ScAsS (#156), spin-orbit: if heavy
functional: r2SCAN with the coupling to phonons
Sommerfeld constant from r2SCAN with any spin-orbit coupling correction included: 3.35 mJ/(mol K²)